At the harmonic phonons in HSE06 (as a correction to r²SCAN's) level, ZrSnO4 (space group Cmmm) shows a vibrational entropy at 298 K by HSE06 of 106.8 J/(mol K), a harmonic heat capacity at 298 K by HSE06 of 112.8 J/(mol K), a ratio of the lowest phonon gap's upper edge to its lower (1 if there is no gap) by HSE06 of 1, a highest phonon at Γ without the LO shift by HSE06 of 775 cm⁻¹, a most imaginary phonon (negative, or 0 if there is none) by HSE06 of 0 cm⁻¹ and a lowest optical phonon at Γ (negative if imaginary) by HSE06 of 134 cm⁻¹.